Compound, Theory, Interfacial energy γ [J m-2]
HfOs/CdSe(0001), DFT (r2SCAN), 0.32